## Cr₂Si₂O₇ (space group No. 12)
r2SCAN+U results
magnetic moment: 0.00 μB/formula unit

## NiNbO₄ (space group No. 13)
DFT-HSE06 results
net moment per formula unit: 1.00 μB

## Co₂PdNi₂ (space group No. 107)
DFT-r2SCAN results
remark: another spin order may be lower
net moment per formula unit: 5.49 μB

## Sc₂OsSi (space group No. 225)
DFT-PBE results
total magnetic moment: 0.00 μB per formula unit

## WFePtNi (space group P4mm)
WC results
remark: another spin order may be lower
magnetic moment: 3.29 μB per formula unit

## SrSi₂ (space group No. 164)
DFT-r2SCAN results
total spin moment: 0.00 μB/formula unit

## MnP-type IrSi (space group Pnma)
DFT-PBEsol results
total magnetic moment: 0.00 μB/formula unit

## MgPaPuO₆ (space group No. 163)
DFT-r2SCAN results
total magnetic moment: 3.00 μB/formula unit